Task: estimate the DFT (r2SCAN) result for Fe2RuP (space group I-4).
Answer: conventional cell volume (32 atoms) 393.6 Å³

Q: What does r2SCAN+rVV10 give for AgAu3O6 (space group Pc)?
A: The conventional cell volume is 256.2 Å³, the number of formula units Z is 2 and the volume per atom is 12.81 Å³.

Q: What does DFT-PBEsol give for W7Mo (space group P-4m2)?
A: The conventional cell volume (8 atoms) is 127.1 Å³.

Q: What does DFT (r2SCAN) give for Ti2FePt9 (space group P4/mmm)?
A: The conventional cell volume (Z = 1) is 179.0 Å³ and the volume per atom is 14.92 Å³.

Q: What does DFT (r2SCAN) give for Nb4W (space group I4/m)?
A: The conventional cell volume is 175.1 Å³ and the number of formula units Z is 2.

Task: estimate the DFT (r2SCAN) result for Pb3SnO (space group Pm-3m).
Answer: conventional cell volume (Z = 1) 128.5 Å³

Q: What does DFT-PBEsol give for CaSb (space group P63/mmc)?
A: The conventional cell volume (Z = 2) is 126.2 Å³.

Task: estimate the MACE-MPA-0 (machine-learned potential) result for α-Zr (space group P63/mmc).
Answer: conventional cell volume 46.94 Å³ and number of atoms in the cell 2

Q: What does DFT-PBEsol give for In2GaAlSb3As (space group Cm)?
A: The conventional cell volume is 479.3 Å³ and the number of formula units Z is 2.

Task: estimate the DFT (LDA) result for SbAsI6 (space group R3).
Answer: conventional cell volume (hexagonal axes, Z = 3) 887.4 Å³ and volume per atom 36.98 Å³

Task: estimate the BLYP result for AlPdNiIn (space group F-43m).
Answer: conventional cell volume (Z = 4) 257.4 Å³

Task: estimate the PBEsol+D3 result for rock-salt InN (space group Fm-3m).
Answer: conventional cell volume (Z = 4) 98.46 Å³

Task: estimate the DFT-PBEsol result for Ti8N3O2 (space group C2/m).
Answer: conventional cell volume (Z = 2) 292.2 Å³

Q: What does DFT (r2SCAN) give for LiAgGeO2 (space group Cm)?
A: The conventional cell volume is 1688 Å³ and the number of formula units Z is 30.

Q: What does MACE-MPA-0 (machine-learned potential) give for Hg2Tl4SeS (space group P2/m) (remark: doubtful: it relaxed to a cell whose proportions differ from the given one's by over 8%)?
A: The conventional cell volume is 285.0 Å³ and the number of formula units Z is 1.

Task: estimate the vdW-DF3-opt2 result for monoclinic WO2 (space group P21/c).
Answer: conventional cell volume 134.0 Å³ and number of atoms in the cell 12